According to r²SCAN, La2Rh2Sn3 [C2/m] has a convex hull distance ΔE_hull of 105 meV atom⁻¹, an energy of cohesion of 4.85 eV atom⁻¹, a Fermi-level density of states of 0.62 per eV per atom, a bare Sommerfeld coefficient of 10.29 mJ/(mol K²), a theoretical density of 8.48 g/cm3 and a formation energy with SOC of -0.778 eV atom⁻¹.

According to r²SCAN, ScCoSn3 [Cmmm] has a convex hull distance ΔE_hull of 142 meV atom⁻¹, an energy of cohesion of 3.85 eV atom⁻¹, a Fermi-level density of states of 0.49 per eV per atom, a bare Sommerfeld coefficient of 5.85 mJ/(mol K²), a theoretical density of 6.90 g/cm3 and a formation energy with SOC of -0.145 eV atom⁻¹.

According to r²SCAN, La2RhSi [Amm2] has a convex hull distance ΔE_hull of 49 meV atom⁻¹, an energy of cohesion of 5.29 eV atom⁻¹, a Fermi-level density of states of 1.00 per eV per atom, a bare Sommerfeld coefficient of 9.44 mJ/(mol K²) and a theoretical density of 6.76 g/cm3.

According to r²SCAN, LaPdPt2 [P4/mmm] has a convex hull distance ΔE_hull of 85 meV atom⁻¹, an energy of cohesion of 5.74 eV atom⁻¹, a Fermi-level density of states of 0.31 per eV per atom, a bare Sommerfeld coefficient of 2.92 mJ/(mol K²), a theoretical density of 14.15 g/cm3 and a formation energy with SOC of -0.845 eV atom⁻¹.

At the r²SCAN level, Mg2Ir5AlB2 [P4/mbm] shows a convex hull distance ΔE_hull of 0.0 meV atom⁻¹, an energy of cohesion of 6.17 eV atom⁻¹, a Fermi-level density of states of 0.25 per eV per atom, a bare Sommerfeld coefficient of 5.9 mJ/(mol K²), a theoretical density of 13.66 g/cm3 and a formation energy with SOC of -0.644 eV atom⁻¹.

At the r²SCAN level, Nd5Si3C [P63/mcm] shows a convex hull distance ΔE_hull of 90 meV atom⁻¹, a Fermi-level density of states of 0.93 per eV per atom, a bare Sommerfeld coefficient of 19.71 mJ/(mol K²) and a theoretical density of 5.98 g/cm3.

At the r²SCAN level, Ti2Ni3Zn2 [R-3m] shows a convex hull distance ΔE_hull of 46 meV atom⁻¹, an energy of cohesion of 4.11 eV atom⁻¹, a Fermi-level density of states of 0.51 per eV per atom, a bare Sommerfeld coefficient of 8.40 mJ/(mol K²) and a theoretical density of 7.14 g/cm3.

At the r²SCAN level, YFe3Si2 [P63/mmc] shows a convex hull distance ΔE_hull of 0.0 meV atom⁻¹, an energy of cohesion of 5.07 eV atom⁻¹, a Fermi-level density of states of 0.45 per eV per atom, a bare Sommerfeld coefficient of 6.36 mJ/(mol K²) and a theoretical density of 5.78 g/cm3.

At the r²SCAN level, LaRuGa [C2/m] shows a convex hull distance ΔE_hull of 58 meV atom⁻¹, an energy of cohesion of 4.90 eV atom⁻¹, a Fermi-level density of states of 0.62 per eV per atom, a bare Sommerfeld coefficient of 4.35 mJ/(mol K²) and a theoretical density of 7.88 g/cm3.

According to r²SCAN, Ba2Sr2Pt3 [C2/m] has a convex hull distance ΔE_hull of 84 meV atom⁻¹, an energy of cohesion of 4.27 eV atom⁻¹, a Fermi-level density of states of 0.38 per eV per atom, a bare Sommerfeld coefficient of 6.23 mJ/(mol K²), a theoretical density of 7.76 g/cm3 and a formation energy with SOC of -0.682 eV atom⁻¹.

According to r²SCAN, YAgAl [P-62m] has a convex hull distance ΔE_hull of 23 meV atom⁻¹, an energy of cohesion of 3.97 eV atom⁻¹, a Fermi-level density of states of 0.57 per eV per atom, a bare Sommerfeld coefficient of 3.99 mJ/(mol K²) and a theoretical density of 5.82 g/cm3.

At the r²SCAN level, CaPd6In6 [Immm] shows a convex hull distance ΔE_hull of 40 meV atom⁻¹, an energy of cohesion of 3.75 eV atom⁻¹, a Fermi-level density of states of 0.59 per eV per atom, a bare Sommerfeld coefficient of 17.9 mJ/(mol K²) and a theoretical density of 9.14 g/cm3.